Si3PON5 [P1] was studied in r2SCAN, quasi-harmonic to first order, where its average Grüneisen parameter at room temperature (r2SCAN) equals 0.27 and its (∂P/∂T)_V at room temperature (r2SCAN) equals 0.51 MPa/K.